r²SCAN+D3(BJ) predicts that ZrOTe (P63mc) has a unit cell volume of 117.4 Å³ and a number of formula units Z of 2.